DFT results

C2H8Mn2N2Se2 (Pbca) by r2SCAN+rVV10 => principal component of the electric field gradient at the nitrogen site -6.73 ×10²¹ V/m², N quadrupolar asymmetry parameter ηQ 0.38, N quadrupolar coupling magnitude 3.33 MHz, highest zero-field quadrupole resonance frequency of the N nuclei 2.81 MHz, principal component of the electric field gradient at the manganese site 1.77 ×10²¹ V/m², Mn quadrupolar asymmetry parameter ηQ 0.49
La3PdPt2Sn3 (P-62m) by r2SCAN => principal component of the electric field gradient at the lanthanum site -5.02 ×10²¹ V/m², La quadrupolar coupling magnitude 25.0 MHz, highest zero-field quadrupole resonance frequency of the La nuclei 5.32 MHz, principal component of the electric field gradient at the palladium site 1.07 ×10²¹ V/m², Pd quadrupolar asymmetry parameter ηQ 0.00
Rb3LiTl4Br8 (C2/m) by r2SCAN+rVV10 => principal component of the electric field gradient at the lithium site 0.055 ×10²¹ V/m², Li quadrupolar asymmetry parameter ηQ 0.20, Li quadrupolar coupling magnitude 0.053 MHz, highest zero-field quadrupole resonance frequency of the Li nuclei 0.027 MHz
C6H16Ag2Br4N2 (P21/c) by r2SCAN+rVV10 => principal component of the electric field gradient at the silver site 3.60 ×10²¹ V/m², Ag quadrupolar asymmetry parameter ηQ 0.27, principal component of the electric field gradient at the nitrogen site -1.63 ×10²¹ V/m², N quadrupolar asymmetry parameter ηQ 0.90, N quadrupolar coupling magnitude 0.806 MHz, highest zero-field quadrupole resonance frequency of the N nuclei 0.786 MHz
AgInGaSn (Pmm2) by r2SCAN => principal component of the electric field gradient at the gallium site -1.87 ×10²¹ V/m², Ga quadrupolar asymmetry parameter ηQ 0.04, Ga quadrupolar coupling magnitude 7.74 MHz, highest zero-field quadrupole resonance frequency of the Ga nuclei 3.87 MHz, principal component of the electric field gradient at the tin site 7.88 ×10²¹ V/m², Sn quadrupolar asymmetry parameter ηQ 0.44
HfCuGeAs (P4/nmm) by r2SCAN => principal component of the electric field gradient at the arsenic site 9.40 ×10²¹ V/m², As quadrupolar asymmetry parameter ηQ 0.00, As quadrupolar coupling magnitude 70.7 MHz, highest zero-field quadrupole resonance frequency of the As nuclei 35.3 MHz
Mg8In2Sb (C2/m) by r2SCAN => principal component of the electric field gradient at the indium site 5.47 ×10²¹ V/m², In quadrupolar asymmetry parameter ηQ 0.55, In quadrupolar coupling magnitude 102 MHz, highest zero-field quadrupole resonance frequency of the In nuclei 16.6 MHz, principal component of the electric field gradient at the antimony site 3.81 ×10²¹ V/m², Sb quadrupolar asymmetry parameter ηQ 0.36
Mg2Si2As3P (C2) by r2SCAN => principal component of the electric field gradient at the magnesium site 1.23 ×10²¹ V/m², Mg quadrupolar asymmetry parameter ηQ 0.17, Mg quadrupolar coupling magnitude 5.92 MHz, highest zero-field quadrupole resonance frequency of the Mg nuclei 1.77 MHz, principal component of the electric field gradient at the silicon site 0.37 ×10²¹ V/m², Si quadrupolar asymmetry parameter ηQ 0.86
AgNiCl2F3 (C2/c) by r2SCAN+U => principal component of the electric field gradient at the chlorine site 25.5 ×10²¹ V/m², Cl quadrupolar asymmetry parameter ηQ 0.52, Cl quadrupolar coupling magnitude 50.3 MHz, highest zero-field quadrupole resonance frequency of the Cl nuclei 26.3 MHz
YPtGa2Al4 (P4/mmm) by r2SCAN => principal component of the electric field gradient at the aluminum site 2.20 ×10²¹ V/m², Al quadrupolar asymmetry parameter ηQ 0.66, Al quadrupolar coupling magnitude 7.81 MHz, highest zero-field quadrupole resonance frequency of the Al nuclei 2.19 MHz
Sc2FePdC (P4/mmm) by r2SCAN => principal component of the electric field gradient at the palladium site 7.01 ×10²¹ V/m², Pd quadrupolar asymmetry parameter ηQ 0.00, Pd quadrupolar coupling magnitude 112 MHz, highest zero-field quadrupole resonance frequency of the Pd nuclei 33.5 MHz, principal component of the electric field gradient at the carbon site -1.84 ×10²¹ V/m², C quadrupolar asymmetry parameter ηQ 0.00
U2RhIn8 (P4/mmm) by r2SCAN => principal component of the electric field gradient at the rhodium site -1.30 ×10²¹ V/m², Rh quadrupolar asymmetry parameter ηQ 0.00
MgPTe3 (C2/m) by r2SCAN+rVV10 => principal component of the electric field gradient at the magnesium site -0.176 ×10²¹ V/m², Mg quadrupolar asymmetry parameter ηQ 0.09, Mg quadrupolar coupling magnitude 0.848 MHz, highest zero-field quadrupole resonance frequency of the Mg nuclei 0.254 MHz, principal component of the electric field gradient at the phosphorus site 1.57 ×10²¹ V/m², P quadrupolar asymmetry parameter ηQ 0.00
La4AsP2O (Cmcm) by r2SCAN+rVV10 => principal component of the electric field gradient at the arsenic site 10.0 ×10²¹ V/m², As quadrupolar asymmetry parameter ηQ 0.21, As quadrupolar coupling magnitude 75.4 MHz, highest zero-field quadrupole resonance frequency of the As nuclei 38.0 MHz, principal component of the electric field gradient at the phosphorus site -0.78 ×10²¹ V/m², P quadrupolar asymmetry parameter ηQ 0.38
Na2(HPO3F)2·5H2O (C2/c) by r2SCAN+rVV10 => principal component of the electric field gradient at the fluorine site 16.8 ×10²¹ V/m², F quadrupolar asymmetry parameter ηQ 0.02
CsTl2In3Br6 (C2/m) by r2SCAN+rVV10 => principal component of the electric field gradient at the cesium site -0.95 ×10²¹ V/m², Cs quadrupolar asymmetry parameter ηQ 0.83, Cs quadrupolar coupling magnitude 0.079 MHz, highest zero-field quadrupole resonance frequency of the Cs nuclei 0.016 MHz, principal component of the electric field gradient at the thallium site 1.49 ×10²¹ V/m², Tl quadrupolar asymmetry parameter ηQ 0.78
C14H18N4O2S2Si (C2) by r2SCAN+rVV10 => principal component of the electric field gradient at the sulfur site 19.5 ×10²¹ V/m², S quadrupolar asymmetry parameter ηQ 0.02, S quadrupolar coupling magnitude 32.7 MHz, highest zero-field quadrupole resonance frequency of the S nuclei 16.4 MHz
C7H6Cl3NO3 (P2_12_12_1) by r2SCAN+rVV10 => principal component of the electric field gradient at the nitrogen site -9.52 ×10²¹ V/m², N quadrupolar asymmetry parameter ηQ 0.22, N quadrupolar coupling magnitude 4.70 MHz, highest zero-field quadrupole resonance frequency of the N nuclei 3.79 MHz
Mn2Pt5Zn (Pbam) by r2SCAN => principal component of the electric field gradient at the manganese site -1.08 ×10²¹ V/m², Mn quadrupolar asymmetry parameter ηQ 0.47, Mn quadrupolar coupling magnitude 8.61 MHz, highest zero-field quadrupole resonance frequency of the Mn nuclei 2.48 MHz, principal component of the electric field gradient at the zinc site 2.39 ×10²¹ V/m², Zn quadrupolar asymmetry parameter ηQ 0.75
Rb2Na4P6O18·6H2O (P-1) by r2SCAN => principal component of the electric field gradient at the rubidium site 4.16 ×10²¹ V/m², Rb quadrupolar asymmetry parameter ηQ 0.12, Rb quadrupolar coupling magnitude 13.4 MHz, highest zero-field quadrupole resonance frequency of the Rb nuclei 6.73 MHz
HfZnAl (P6_3/mmc) by r2SCAN => principal component of the electric field gradient at the hafnium site -30.3 ×10²¹ V/m², Hf quadrupolar asymmetry parameter ηQ 0.00, Hf quadrupolar coupling magnitude 2470 MHz, highest zero-field quadrupole resonance frequency of the Hf nuclei 529 MHz, principal component of the electric field gradient at the zinc site 2.36 ×10²¹ V/m², Zn quadrupolar asymmetry parameter ηQ 0.00
IrCuGa3 (C2/m) by r2SCAN => principal component of the electric field gradient at the copper site -2.08 ×10²¹ V/m², Cu quadrupolar asymmetry parameter ηQ 0.58, Cu quadrupolar coupling magnitude 11.1 MHz, highest zero-field quadrupole resonance frequency of the Cu nuclei 5.84 MHz
NbCo2B2 (P2_1/m) by r2SCAN => principal component of the electric field gradient at the niobium site 3.62 ×10²¹ V/m², Nb quadrupolar asymmetry parameter ηQ 0.03, Nb quadrupolar coupling magnitude 28.0 MHz, highest zero-field quadrupole resonance frequency of the Nb nuclei 4.66 MHz
Y2Zn2Sn (P4/mbm) by r2SCAN => principal component of the electric field gradient at the yttrium site -9.24 ×10²¹ V/m², Y quadrupolar asymmetry parameter ηQ 0.21, principal component of the electric field gradient at the zinc site -6.88 ×10²¹ V/m², Zn quadrupolar asymmetry parameter ηQ 0.67, Zn quadrupolar coupling magnitude 20.3 MHz, highest zero-field quadrupole resonance frequency of the Zn nuclei 5.67 MHz
Ti5Ru6As (Immm) by r2SCAN => principal component of the electric field gradient at the arsenic site 1.60 ×10²¹ V/m², As quadrupolar asymmetry parameter ηQ 0.47, As quadrupolar coupling magnitude 12.1 MHz, highest zero-field quadrupole resonance frequency of the As nuclei 6.25 MHz
Y2FeAlO6 (P21/c) by r2SCAN+U => principal component of the electric field gradient at the yttrium site -7.31 ×10²¹ V/m², Y quadrupolar asymmetry parameter ηQ 0.12, principal component of the electric field gradient at the iron site 1.30 ×10²¹ V/m², Fe quadrupolar asymmetry parameter ηQ 0.77, principal component of the electric field gradient at the aluminum site 0.55 ×10²¹ V/m², Al quadrupolar asymmetry parameter ηQ 0.36
PdPt3Au (C2/m) by r2SCAN => principal component of the electric field gradient at the palladium site 1.25 ×10²¹ V/m², Pd quadrupolar coupling magnitude 20.0 MHz, highest zero-field quadrupole resonance frequency of the Pd nuclei 5.65 MHz
Ta3Rh4Pd (Pmma) by r2SCAN => principal component of the electric field gradient at the palladium site -5.64 ×10²¹ V/m², Pd quadrupolar asymmetry parameter ηQ 0.16, Pd quadrupolar coupling magnitude 90.0 MHz, highest zero-field quadrupole resonance frequency of the Pd nuclei 26.9 MHz
C26H26F2O2Ti (C2) by r2SCAN+rVV10 => principal component of the electric field gradient at the titanium site 3.44 ×10²¹ V/m², Ti quadrupolar asymmetry parameter ηQ 0.16, Ti quadrupolar coupling magnitude 20.5 MHz, highest zero-field quadrupole resonance frequency of the Ti nuclei 4.39 MHz, principal component of the electric field gradient at the oxygen site 17.4 ×10²¹ V/m², O quadrupolar asymmetry parameter ηQ 0.72
Zr6AgBi2 (P-62m) by r2SCAN => principal component of the electric field gradient at the silver site 3.87 ×10²¹ V/m², Ag quadrupolar asymmetry parameter ηQ 0.00, principal component of the electric field gradient at the bismuth site 9.17 ×10²¹ V/m², Bi quadrupolar asymmetry parameter ηQ 0.00, Bi quadrupolar coupling magnitude 93.6 MHz, highest zero-field quadrupole resonance frequency of the Bi nuclei 15.6 MHz
TlHg5Cl11 (C2/m) by r2SCAN+rVV10 => principal component of the electric field gradient at the thallium site -9.97 ×10²¹ V/m², Tl quadrupolar asymmetry parameter ηQ 0.43
Cs2Zn3SnAs4 (C222) by r2SCAN+rVV10 => principal component of the electric field gradient at the arsenic site 13.3 ×10²¹ V/m², As quadrupolar asymmetry parameter ηQ 0.21, As quadrupolar coupling magnitude 99.6 MHz, highest zero-field quadrupole resonance frequency of the As nuclei 50.2 MHz